DFT results

HfN (100) (Fm3̄m) grown on TiSi (210) (Pnma) / r²SCAN+rVV10 / work of separation: 2.17 J m⁻² / d_min (film–substrate): 2.46 Å / Φ(HfN) − Φ(TiSi): -2.27 eV
D022 niobium trialuminide, T = 600 K / r2SCAN (remark: metallic, and in good metals electrons carry most of the heat; the lattice part leaves out scattering by electrons, so may be too high) / κ_ph ∥ a: 18 W/(m·K) / phonon thermal conductivity along b: 18 W/(m·K) / κ_ph ∥ c: 9.0 W/(m·K)
tetragonal Fe₂GeO₄ (iron(II) orthogermanate) (I4₁/a), T = 300 K / r²SCAN+U / cubic-to-harmonic force ratio in percent at classical thermal displacements: 18
orthorhombic CsNaTiO₃ (Cmcm), titanium-on-sodium antisite defect / r²SCAN with HSE06 band edges / zero-phonon energy for hole capture at a centre of charge +2: 3.11 eV / Franck–Condon shift for hole capture at charge +2: 1.25 eV / average phonon energy for hole capture in charge state +2: 68 meV / lower bound on the Huang–Rhys factor S for hole capture in charge state +2: 18.3 / classical barrier for nonradiative hole capture in charge state +2: 0.69 eV / luminescence band maximum for radiative capture of a hole by the defect with charge +2: 1.86 eV
orthorhombic HfNb₃N₄ (Pmmm) / PET-OMAD-S (machine-learned potential) (remark: without LO-TO splitting) / ω_max(Γ): 595 cm⁻¹
orthorhombic Ni₃Al (trinickel aluminide) (Cmmm) / r2SCAN / mass density: 7.662 g/cc / mean nearest-neighbor separation: 2.447 Å / unit-cell parameter a: 5.132 Å / unit cell dimension b: 6.351 Å / unit-cell parameter c: 2.700 Å / minimum distance from Ni to any other atom: 2.447 Å [measured: Ni3Al (L12, Pm-3m): density 7.4 g/cm³]
rhombohedral Ag₈SF₆ (R3̄) / PET-MAD-S 1.6 (machine-learned potential) / lowest optical-branch frequency at the BZ center (negative for an imaginary mode): 14.58 cm⁻¹
hexagonal CaMg₂ (P6₃/mmc) / r2SCAN / optical absorption per unit volume of a small spherical particle in water between 400 and 700 nm: 30 μm²/μm³ / optical absorption per unit volume of a small spherical particle in water between 700 and 1350 nm: 2.3 μm²/μm³
triclinic C₁₆H₁₁N₃ (P1̄), at p = 3 GPa / HSE06+D3 / unit-cell parameter a: 8.105 Å / unit cell dimension b: 8.206 Å / unit-cell parameter c: 8.527 Å / mass density: 1.625 g/cc / mean nearest-neighbor separation: 1.156 Å / shortest H–neighbor distance in the first coordination shell: 1.075 Å
orthorhombic MoNiGa (Imma) / PBEsol / formation energy: -0.3 eV/atom
monoclinic BaBi₂B₄O₁₀ (P2₁/c), bismuth-on-barium antisite defect / r²SCAN with HSE06 band edges (remark: further charges may be stable) / zero-phonon energy for hole capture at a centre of charge 0: 2.83 eV / Franck–Condon shift for hole capture at charge 0: 1.33 eV / average phonon energy for hole capture in charge state 0: 53 meV / classical barrier for nonradiative hole capture in charge state 0: 0.43 eV / luminescence band maximum for radiative capture of a hole by the defect with charge 0: 1.51 eV / spectral width of the emission at room temperature (h⁺ capture, initial q = 0): 0.71 eV
glassy Ga₃₀.₁Mg₁₂.₃O₅₇.₅ / r²SCAN with HSE06's shift (remark: a learned potential made the glass) / index of refraction at 633 nm: 1.822
La3GaO6 (Cmc21), La vacancy, site 8b at 0.19 0.39 0.04, in the growth that favours it most / r²SCAN with HSE06 band edges / defect formation energy of the -3 charge state for E_F at the valence band edge: 9.98 eV
monoclinic Li₃NbO₄ (trilithium niobate) (C2/m) / r2SCAN / energy separation ΔE to the next valence band: 0.00 eV
orthorhombic Ca₅In₂P₆ (Pbam) / r2SCAN / √⟨u_a²⟩ of Ca at 298 K: 0.096 Å / r.m.s. amplitude of vibration of calcium parallel to the b axis at 298 K: 0.095 Å / √⟨u_c²⟩ of Ca at 298 K: 0.106 Å / √⟨u_a²⟩ of In at 298 K: 0.095 Å / r.m.s. amplitude of vibration of indium parallel to the b axis at 298 K: 0.098 Å / √⟨u_c²⟩ of In at 298 K: 0.086 Å
monoclinic Hf₃O₃N₂ (Cm), hafnium interstitial / r²SCAN with HSE06 band edges / (+4/+3) thermodynamic transition level above the valence band edge: 2.69 eV / (+4/+3) thermodynamic transition level below the conduction band edge: 1.86 eV / (+3/+2) thermodynamic transition level above the valence band edge: 2.88 eV / (+3/+2) thermodynamic transition level below the conduction band edge: 1.67 eV / (+2/+1) thermodynamic transition level above the valence band edge: 3.10 eV / (+2/+1) thermodynamic transition level below the conduction band edge: 1.45 eV